| Crystal | Symmetry | Case | Theory | Remark | Result | experiment |
|---|---|---|---|---|---|---|
| Pu5Os3 | C2/c | - | DFT-r2SCAN | doubtful | mean density of states in a window of roughly ±0.4 eV centred on EF 1.714 states/eV per atom; electron spin polarization in an energy window around EF 66.42 %; max. atomic spin moment ms 5.103 μB | - |
| tetragonal Si3Ge(112) [diamond structure (110)] on a cubic germanium(110) substrate | - | - | r2SCAN+rVV10 with dielectric-dependent hybrid r2SCAN band edges | not checked against measurements | band offset VBM(film) − VBM(substrate) -0.61 eV; band offset CBM(film) − CBM(substrate) -0.42 eV | - |
| SrLa3Ti4O12 | P1 | - | r2SCAN+U shifted to the HSE06 gap | - | computed offset of the absorption onset above the band gap 0.15 eV; threshold energy for direct absorption of 10 per micrometer 1.77 eV; optical absorption coefficient for vertical transitions at a wavelength of 589 nm 34 per μm; theoretical maximum power conversion efficiency of a 0.5 μm thick solar cell from direct absorption 25.4 % | - |
| Ni3SiP | Pmc2_1 | - | DFT-r2SCAN | - | worst-axis ρ0λ 24.1 ×10⁻¹⁶ Ω m² | - |
| TaPt5 | Cmmm | - | r2SCAN-L | - | mean density of states in a window of roughly ±0.2 eV centred on EF 0.724 states/eV per atom | - |
| B1 potassium iodide (100)/tetragonal copper aluminum disulfide (103) interface | - | - | r2SCAN+rVV10 | - | work of separation 0.430 J m⁻²; shortest interatomic distance across the interface 2.64 Å; interface dipole Δ -2.21 eV | - |
| C2H5KN3O3PS2 | P-1 | holes in the valence band | r2SCAN + spin-orbit coupling | The holes are so heavy that they may hop rather than move in bands, which the calculation assumes | maximum PF/τ at 300 K 3.4 ×10¹⁰ W/(m K² s); maximum PF/τ at 600 K 2.9 ×10¹⁰ W/(m K² s); maximum PF/τ at 900 K 2.5 ×10¹⁰ W/(m K² s) | - |
| PdF3 | R-3c | - | DFT-r2SCAN | - | c-axis length 14.15 Å; density ρ 5.126 g/cm3; average distance from each atom to its closest neighbor 2.007 Å | a = 5.009, c = 14.118 Å (PdF3 type) |
| La8As3Te4S | R-3m | - | r2SCAN+rVV10 | - | electric field gradient Vzz at As -0.81 ×10²¹ V/m²; As-site field-gradient asymmetry parameter 0.96; magnitude of the As quadrupole coupling constant 6.09 MHz; highest pure quadrupole resonance frequency of arsenic 3.48 MHz; electric field gradient Vzz at S 0.27 ×10²¹ V/m²; S-site field-gradient asymmetry parameter 0.00 | - |
| Sc6AsP4Bi | C2/m | on the lattice of Y6AsP4Bi | DFT-r2SCAN | - | average distance from each atom to its closest neighbor 2.791 Å; average distance from the Sc site to its 6 nearest neighbors 2.911 Å | - |
| Hf2Pd4Au3 | C2/m | - | DFT-r2SCAN | - | 450 nm reflectance 52 %; 550 nm reflectance 49 %; 633 nm reflectance 49 %; 650 nm reflectance 48 % | - |
| CaLaNi2Pt6B2 | Cmmm | - | DFT-r2SCAN | - | average Bader charge of Ca 1.47 e; average Bader charge of La 1.71 e; average Bader charge of Ni 0.12 e; average Bader charge of Pt -0.66 e; average Bader charge of B 0.27 e | - |